{"formula": "Ti4TaRu", "sg": "#12", "xc": "r²SCAN", "plasma frequency [eV]": 3.51, "RMS Fermi velocity [×10⁵ m/s]": 2.65, "ρλ [×10⁻¹⁶ Ω m²]": 11.9, "plasma frequency along the direction where it is lowest [eV]": 2.78, "ħω_p (max) [eV]": 3.89, "resistivity–mean free path product along the best axis [×10⁻¹⁶ Ω m²]": 9.77}
{"formula": "Ti2CN(10-14)", "sg": "#166", "xc": "r²SCAN", "surface energy γ [J/m2]": 1.57}
{"formula": "TaSi2 on AlAs(001)", "xc": "r²SCAN", "interface energy per unit area [J/m2]": 1.83}
{"formula": "Sc4Sb3Se", "sg": "Cmmm", "case": "(010) surface, ending in Sc2Sb2 over Sc2SbSe", "xc": "r²SCAN", "vacuum work function [eV]": 4.00}
{"formula": "NaBiTe2", "sg": "R-3m", "case": "(10-11) surface", "xc": "r²SCAN", "surface energy γ [J/m2]": 0.34}
{"formula": "Cs2(SeH)I", "sg": "#11", "xc": "r2SCAN+rVV10", "H–Se nearest-neighbor distance [angstrom]": 1.48, "H–I nearest-neighbor distance [angstrom]": 2.91, "Cs–Se nearest-neighbor distance [angstrom]": 3.76}
{"formula": "ScAu2Al", "sg": "#225", "xc": "LDA", "density ρ [g/cm³]": 11.54, "energy above the convex hull of competing phases [meV per atom]": 8, "electronic density of states at the Fermi level N(EF) [per eV per atom]": 0.46}
{"formula": "ordered HfSn0.5Si0.5O4", "sg": "#35", "xc": "mBJ", "calculated minimum direct band gap [eV]": 4.813}
{"formula": "LaZnSbO", "sg": "#129", "case": "C dopant on a Sb site (C_Sb), at the defect's most favorable μ limit", "xc": "r2SCAN with HSE06 band edges", "defect formation energy of the 0 charge state for EF at the valence band edge [eV]": 2.99, "defect formation energy of the -1 charge state for EF at the valence band edge [eV]": 3.00}
{"formula": "Sr2Fe2As2N", "sg": "#12", "xc": "r²SCAN", "Fe–N nearest-neighbor distance [angstrom]": 1.84, "Fe–As nearest-neighbor distance [angstrom]": 2.45, "Sr–N nearest-neighbor distance [angstrom]": 2.73}
{"formula": "Al0.64Na0.26Si0.1O1.29 glass", "xc": "r²SCAN", "remark": "a learned potential made the glass", "static dielectric constant": 7.516}
{"formula": "NiAsSe", "sg": "#198", "xc": "r²SCAN", "L* (CIELAB colour)": 74, "CIE a*": 3, "color parameter b*": -6, "C*ab": 7}
{"formula": "CaCu2O3", "sg": "Cmmm", "xc": "r²SCAN", "elastic stiffness C11 [GPa]": 350, "elastic stiffness C12 [GPa]": 176, "elastic stiffness C13 [GPa]": 19.7, "elastic stiffness C22 [GPa]": 345, "elastic stiffness C23 [GPa]": 33.2, "elastic stiffness C33 [GPa]": 132}
{"formula": "V4OF11", "sg": "C2", "xc": "r2SCAN+U", "average volume per atom [A^3/atom]": 12.5}
{"formula": "Sc2Pd2Sn", "sg": "#166", "xc": "LDA", "near-Fermi-level density of states (DOS, window half-width ≈ 0.2 eV) [states/eV per atom]": 0.254}
{"formula": "ordered Mg0.5Hg0.5S(10-14)", "sg": "#160", "case": "top layer a half layer of MgHg, then S", "xc": "r²SCAN", "mean surface energy γ [J/m2]": 0.56, "isotropic part of the mean tensile surface stress [N/m]": -0.7}
{"formula": "BaAg2IrF8", "sg": "P2/m", "xc": "r²SCAN", "magnetic moment per atom [μ_B/atom]": 0.00}
{"formula": "LiTiF5", "sg": "#15", "case": "vacancy on the F sublattice (V_F), 8f site at (0.03, 0.26, 0.46), most favorable growth conditions for the defect", "xc": "r2SCAN with HSE06 band edges", "remark": "further charges may be stable; Its formation energy is below zero at every Fermi level, so either the crystal takes up this defect in bulk, or a competing phase that would limit it isn't listed", "defect formation energy of the +1 charge state for EF at the valence band edge [eV]": -4.07, "defect formation energy of the 0 charge state for EF at the valence band edge [eV]": -0.32}
{"formula": "V4Mo3Rh", "sg": "#47", "xc": "r²SCAN", "calculated Eg [eV]": 0.00}
{"formula": "Sr2IrZn", "sg": "#160", "xc": "r2SCAN+rVV10", "average volume per atom [A^3/atom]": 31.9}
{"formula": "TaW3B4", "sg": "#25", "xc": "r²SCAN", "mean Ta Bader volume [Å^3]": 11.8, "mean W Bader volume [Å^3]": 13.2, "mean B Bader volume [Å^3]": 8.3}
{"formula": "ZnAu2(CN)8·8H2O", "sg": "#2", "xc": "r2SCAN+rVV10", "E_f [eV/atom]": -0.37}
{"formula": "KAmPo2", "sg": "R-3m", "xc": "HSE06", "calculated Eg [eV]": 0.00}
{"formula": "CsScVI6", "sg": "#149", "xc": "r2SCAN+U+rVV10", "V–I nearest-neighbor distance [angstrom]": 2.86, "Sc–I nearest-neighbor distance [angstrom]": 2.88, "Cs–I nearest-neighbor distance [angstrom]": 3.78}
{"formula": "Ba2HoRuO6", "sg": "#225", "xc": "r²SCAN", "remark": "without LO-TO splitting", "highest phonon wavenumber at q = 0 (without LO–TO splitting) [cm^-1]": 776}
{"formula": "FeAl2Se4", "sg": "I-4", "xc": "r2SCAN shifted to the HSE06 gap", "photon energy at which the direct absorption coefficient reaches 1 μm⁻¹ [eV]": 3.02, "calculated onset–gap separation (E_onset − E_gap) [eV]": 0.14, "photon energy at which the direct absorption coefficient reaches 10 μm⁻¹ [eV]": 4.43, "direct absorption coefficient at 589 nm [per μm]": 0.00, "limiting efficiency of a 0.5-micrometre-thick solar cell based on the direct absorption spectrum [%]": 2.9}
{"formula": "Y2ScRu2", "sg": "Immm", "xc": "r²SCAN", "Sc–Ru nearest-neighbor distance [angstrom]": 2.64, "Y–Ru nearest-neighbor distance [angstrom]": 3.01}
{"formula": "LiCu12Al16", "sg": "I-43m", "xc": "r2SCAN, from the Fermi surface", "⟨ωp⟩ [eV]": 4.78}
{"formula": "C14H34CuN4O18S2", "sg": "#2", "xc": "r2SCAN+rVV10", "E_f [eV/atom]": -0.70}
{"formula": "Mg2Pt3O8", "sg": "#12", "case": "at a temperature of 300 K", "xc": "r²SCAN", "force from third-order IFCs as % of that from second-order IFCs at classical thermal displacements": 13, "percentage contribution of four-phonon processes to the scattering of heat-carrying phonons": 4, "wave-like tunneling share of κL in percent": 1}
{"formula": "HoTaO4", "sg": "#15", "case": "N dopant on an O site (N_O), 8f (0.24, 0.47, 0.21)", "xc": "r2SCAN with HSE06 band edges", "remark": "4f levels left out", "(+2/+3) charge transition level above the VBM [eV]": 0.95, "(+2/+3) charge transition level below the CBM [eV]": 4.76, "(-1/0) charge transition level above the VBM [eV]": 1.88, "(-1/0) charge transition level below the CBM [eV]": 3.84}
{"formula": "NbMnCoIr", "sg": "Pmmm", "xc": "r²SCAN", "real part of the dielectric function at 633 nm": 11, "imaginary part of the dielectric function at 633 nm": 24}